Calculated properties

crystal, space group, method, result
niobium silicide Nb5Si3, "P63/mcm, #193", PET-OMat-S (machine-learned potential), volume of the conventional unit cell (16 atoms) 264.1 Å³
SnSi5Ge6, "P3m1, #156", DFT-r2SCAN, volume of the conventional unit cell (Z = 1) 269.0 Å³